r2SCAN+rVV10 predicts that CPN3 in R-3m has a M_tot of 0.00 μB per formula unit.
DFT-r2SCAN predicts that Cu₂NiSnS₄ in C2 has a total magnetic moment per formula unit of 0.00 μB.
DFT-r2SCAN gives Li2Hf2As3 in R-3m a net moment of 0.00 μB/formula unit.
DFT-r2SCAN gives LiCu₂O₂ in Cmmm (remark: the magnetic order is undecided) a magnetic moment of 0.19 μB per formula unit.
r2SCAN+rVV10 predicts that BaGe₂ in Pnma has a total spin moment per formula unit of 0.00 μB.
DFT-r2SCAN predicts that MgSiF₆ in P4₂nm has a total magnetic moment of 0.00 μB/formula unit.
revTPSS predicts that MnFe5 in F-43m has a magnetic moment per formula unit of 6.05 μB.
DFT-r2SCAN gives Ti2TaRe in I4/mmm a magnetic moment of 0.00 μB per formula unit.